Calculated properties

Task: estimate the DFT-LDA result for SnSi3 (P21/m).
Answer: unit cell volume 178.4 Å³ and number of atoms in the cell 8

Task: estimate the r²SCAN+rVV10 result for CaRhIr (Imma, no. 74).
Answer: unit cell volume 209.9 Å³ and number of formula units Z 4

Task: estimate the LAK result for ordered Sn0.5Si0.5O2 (C222_1, no. 20).
Answer: unit cell volume (24 atoms) 390.3 Å³ and volume per atom 16.26 Å³

Task: estimate the r²SCAN+rVV10 result for MnTe2 (R-3m).
Answer: unit cell volume (hexagonal axes, 9 atoms) 260.6 Å³ and volume per atom 28.95 Å³

Task: estimate the r2SCAN meta-GGA result for RuRhPt2Al4 (P4mm, no. 99).
Answer: unit cell volume 110.2 Å³ and number of atoms in the cell 8

Q: What does r2SCAN meta-GGA give for Al2SeO6 (Pnnm, no. 58)?
A: The unit cell volume is 169.4 Å³, the number of formula units Z is 2 and the volume per atom is 9.410 Å³.

Q: What does PBEsol+U give for SrVNO2 (P4mm, no. 99)?
A: The unit cell volume (5 atoms) is 61.53 Å³ and the volume per atom is 12.31 Å³.

Q: What does r2SCAN meta-GGA give for Sc4CoNi4Si (P4/m, no. 83)?
A: The unit cell volume (10 atoms) is 145.8 Å³.

Q: What does r2SCAN meta-GGA give for Ag2SnGeTe4 (Fmm2, no. 42)?
A: The unit cell volume is 1044 Å³ and the number of formula units Z is 4.

Task: estimate the r2SCAN meta-GGA result for BaGe4O9 (P321, no. 150).
Answer: unit cell volume (Z = 3) 558.6 Å³ and volume per atom 13.30 Å³

Task: estimate the r2SCAN meta-GGA result for Y7Ru2Se2 (Imm2, no. 44).
Answer: unit cell volume (Z = 2) 549.8 Å³ and volume per atom 24.99 Å³

Q: What does r2SCAN meta-GGA give for In2SeBr4 (I4/mmm, no. 139)?
A: The unit cell volume (Z = 2) is 489.0 Å³.

Task: estimate the DFT (PBEsol) result for orthorhombic CaCl2 (Pnnm, no. 58).
Answer: unit cell volume (6 atoms) 163.8 Å³

Q: What does r²SCAN+D3(BJ) give for MoO2 (Fm-3m, no. 225)?
A: The unit cell volume is 119.0 Å³ and the number of atoms in the cell is 12.

Q: What does GFN1-xTB (tight binding) give for GaAlAs2 (P3m1, no. 156)?
A: The unit cell volume is 91.24 Å³ and the number of formula units Z is 1.

Task: estimate the r²SCAN+D3(BJ)-ATM result for Ti3Ge (Cmcm, no. 63).
Answer: unit cell volume (Z = 4) 252.4 Å³

Task: estimate the r2SCAN meta-GGA result for ScTiSi2 (Amm2).
Answer: unit cell volume 130.8 Å³ and number of formula units Z 2

Q: What does PBE+D4 give for wurtzite AlSb (P6_3mc, no. 186)?
A: The unit cell volume (4 atoms) is 116.5 Å³.

Task: estimate the r²SCAN+rVV10 result for ordered ZnTe0.6Se0.4 (P1, no. 1).
Answer: unit cell volume 1029 Å³ and number of atoms in the cell 40

Q: What does r²SCAN+rVV10 give for SiOF2 (Pnna, no. 52)?
A: The unit cell volume (Z = 4) is 257.1 Å³.

Q: What does MS2 give for C40 CrSi2 (P6_222, no. 180)?
A: The unit cell volume (Z = 3) is 104.5 Å³.

Q: What does SCAN give for hexagonal La2O2S (P-3m1)?
A: The unit cell volume (Z = 1) is 98.60 Å³.

Q: What does MS2 give for TiAuGa (F-43m, no. 216)?
A: The unit cell volume (12 atoms) is 219.5 Å³ and the volume per atom is 18.29 Å³.

Task: estimate the r2SCAN meta-GGA result for Y2Mn3FeGe4 (P-4m2).
Answer: unit cell volume (Z = 1) 176.5 Å³